First-principles data

Task: estimate the r2SCAN result for K2Se [Pnma] (temperature: 300).
Answer: lattice thermal conductivity in its best direction at 300 K by the Boltzmann equation in r2SCAN 0.69 W/(m K), lattice thermal conductivity in its worst direction at 300 K by the Boltzmann equation in r2SCAN 0.64 W/(m K), ratio of the best direction's lattice thermal conductivity to the worst's at 300 K by the Boltzmann equation in r2SCAN 1.07, mean lattice thermal conductivity with one isotope of each element at 300 K by the Boltzmann equation in r2SCAN 0.66 W/(m K), mean width of the phonons, as a share of their frequency, in r2SCAN at 300 K 5.6 % and share of the lattice thermal conductivity that is tunnelling between modes in r2SCAN at 300 K 29 %

Task: estimate the r2SCAN result for CoRh(BO3)2 [R-3, rhombohedral] (temperature: 300, grain: 20).
Answer: lattice thermal conductivity in its best direction at 300 K by the Boltzmann equation in r2SCAN 64.32 W/(m K), mean lattice thermal conductivity with one isotope of each element at 300 K by the Boltzmann equation in r2SCAN 60.10 W/(m K), share of the heat-carrying phonons' scattering that is by four-phonon collisions at 300 K by the Boltzmann equation in r2SCAN 2 % and free path beyond which half of the heat is carried at 300 K by the Boltzmann equation in r2SCAN 163.1 nm

Task: estimate the r2SCAN+rVV10 result for Dy3CuSiSe7 [P6_3, hexagonal] (temperature: 300).
Answer: lattice thermal conductivity in its best direction at 300 K by the Boltzmann equation in r2SCAN 1.49 W/(m K), mean lattice thermal conductivity with one isotope of each element at 300 K by the Boltzmann equation in r2SCAN 1.45 W/(m K), share of the heat-carrying phonons' scattering that is by four-phonon collisions at 300 K by the Boltzmann equation in r2SCAN 7 % and free path beyond which half of the heat is carried at 300 K by the Boltzmann equation in r2SCAN 31.7 nm

Q: What does r2SCAN give for NaZn2ScS4 [P-3m1, trigonal] (temperature: 300)?
A: The lattice thermal conductivity in its best direction at 300 K by the Boltzmann equation in r2SCAN is 7.37 W/(m K), the lattice thermal conductivity in r2SCAN at 300 K in the worst direction is 2.07 W/(m K), the ratio of the lattice thermal conductivity in r2SCAN at 300 K in the best direction to that in the worst is 3.6, the mean lattice thermal conductivity with one isotope of each element at 300 K by the Boltzmann equation in r2SCAN is 5.76 W/(m K), the mean width of the phonons, as a share of their frequency, in r2SCAN at 300 K is 1.6 % and the share of the lattice thermal conductivity that is tunnelling between modes at 300 K by the Boltzmann equation in r2SCAN is 4 %.

Task: estimate the r2SCAN result for Cu2GaAlS4 [I-4, tetragonal] (temperature: 300).
Answer: lattice thermal conductivity in its best direction at 300 K by the Boltzmann equation in r2SCAN 8.36 W/(m K), mean lattice thermal conductivity with one isotope of each element at 300 K by the Boltzmann equation in r2SCAN 8.30 W/(m K), share of the heat-carrying phonons' scattering that is by four-phonon collisions at 300 K by the Boltzmann equation in r2SCAN 14 % and free path beyond which half of the heat is carried at 300 K by the Boltzmann equation in r2SCAN 301.9 nm

Q: What does r2SCAN give for TlLaSe4 [P4/n, tetragonal] (temperature: 300)?
A: The lattice thermal conductivity in its best direction at 300 K by the Boltzmann equation in r2SCAN is 0.95 W/(m K), the lattice thermal conductivity in its worst direction at 300 K by the Boltzmann equation in r2SCAN is 0.34 W/(m K), the ratio of the best direction's lattice thermal conductivity to the worst's at 300 K by the Boltzmann equation in r2SCAN is 2.76, the mean lattice thermal conductivity with one isotope of each element at 300 K by the Boltzmann equation in r2SCAN is 0.75 W/(m K), the mean width of the phonons, as a share of their frequency, in r2SCAN at 300 K is 3.7 % and the share of the lattice thermal conductivity that is tunnelling between modes in r2SCAN at 300 K is 15 %.

Task: estimate the r2SCAN result for Na2Sn2O5 [Cmcm, orthorhombic] (temperature: 300).
Answer: lattice thermal conductivity in its best direction at 300 K by the Boltzmann equation in r2SCAN 12.26 W/(m K), mean lattice thermal conductivity with one isotope of each element at 300 K by the Boltzmann equation in r2SCAN 6.28 W/(m K), share of the heat-carrying phonons' scattering that is by four-phonon collisions at 300 K by the Boltzmann equation in r2SCAN 10 % and free path beyond which half of the heat is carried at 300 K by the Boltzmann equation in r2SCAN 15.4 nm

Task: estimate the r2SCAN result for Ce2SbON [I-4m2] (temperature: 300).
Answer: lattice thermal conductivity in its best direction at 300 K by the Boltzmann equation in r2SCAN 9.94 W/(m K), lattice thermal conductivity in r2SCAN at 300 K in the worst direction 3.14 W/(m K), ratio of the lattice thermal conductivity in r2SCAN at 300 K in the best direction to that in the worst 3.2, mean lattice thermal conductivity with one isotope of each element at 300 K by the Boltzmann equation in r2SCAN 7.72 W/(m K), mean width of the phonons, as a share of their frequency, at 300 K by the Boltzmann equation in r2SCAN 1.5 % and free path beyond which half of the heat is carried at 300 K by the Boltzmann equation in r2SCAN 25.7 nm

Q: What does r2SCAN give for NaZnSb [Pnma, orthorhombic] (temperature: 300)?
A: The lattice thermal conductivity in its best direction at 300 K by the Boltzmann equation in r2SCAN is 1.84 W/(m K), the lattice thermal conductivity in its worst direction at 300 K by the Boltzmann equation in r2SCAN is 1.02 W/(m K), the ratio of the best direction's lattice thermal conductivity to the worst's at 300 K by the Boltzmann equation in r2SCAN is 1.80, the mean lattice thermal conductivity with one isotope of each element at 300 K by the Boltzmann equation in r2SCAN is 1.57 W/(m K), the mean width of the phonons, as a share of their frequency, at 300 K by the Boltzmann equation in r2SCAN is 2.8 % and the free path beyond which half of the heat is carried at 300 K by the Boltzmann equation in r2SCAN is 10.4 nm.

Q: What does r2SCAN give for SrMg2As2 [P-3m1, trigonal] (temperature: 300, grain: 50)?
A: The lattice thermal conductivity in its best direction at 300 K by the Boltzmann equation in r2SCAN is 8.36 W/(m K), the mean lattice thermal conductivity with one isotope of each element at 300 K by the Boltzmann equation in r2SCAN is 8.31 W/(m K), the share of the heat-carrying phonons' scattering that is by four-phonon collisions at 300 K by the Boltzmann equation in r2SCAN is 8 %, the free path beyond which half of the heat is carried at 300 K by the Boltzmann equation in r2SCAN is 37.7 nm and the share of the lattice thermal conductivity in r2SCAN at 300 K that is left in grains of 50 nm is 53 %.

Q: What does r2SCAN+rVV10 give for hexagonal BaBr2 (temperature: 300)?
A: The lattice thermal conductivity in its best direction at 300 K by the Boltzmann equation in r2SCAN is 0.71 W/(m K), the mean lattice thermal conductivity with one isotope of each element at 300 K by the Boltzmann equation in r2SCAN is 0.60 W/(m K), the share of the heat-carrying phonons' scattering that is by four-phonon collisions at 300 K by the Boltzmann equation in r2SCAN is 17 % and the free path beyond which half of the heat is carried at 300 K by the Boltzmann equation in r2SCAN is 4.6 nm.

Task: estimate the r2SCAN result for BaGa2O4 [Ama2, orthorhombic] (temperature: 300).
Answer: lattice thermal conductivity in its best direction at 300 K by the Boltzmann equation in r2SCAN 1.35 W/(m K), lattice thermal conductivity in its worst direction at 300 K by the Boltzmann equation in r2SCAN 1.02 W/(m K), ratio of the best direction's lattice thermal conductivity to the worst's at 300 K by the Boltzmann equation in r2SCAN 1.33, mean lattice thermal conductivity with one isotope of each element at 300 K by the Boltzmann equation in r2SCAN 1.21 W/(m K), mean width of the phonons, as a share of their frequency, in r2SCAN at 300 K 6.4 % and share of the lattice thermal conductivity that is tunnelling between modes in r2SCAN at 300 K 36 %

Q: What does r2SCAN give for ZnBeB2O5 [P2_1/c, monoclinic] (temperature: 300)?
A: The lattice thermal conductivity in its best direction at 300 K by the Boltzmann equation in r2SCAN is 9.73 W/(m K), the mean lattice thermal conductivity with one isotope of each element at 300 K by the Boltzmann equation in r2SCAN is 8.18 W/(m K), the share of the heat-carrying phonons' scattering that is by four-phonon collisions at 300 K by the Boltzmann equation in r2SCAN is 9 % and the free path beyond which half of the heat is carried at 300 K by the Boltzmann equation in r2SCAN is 39.3 nm.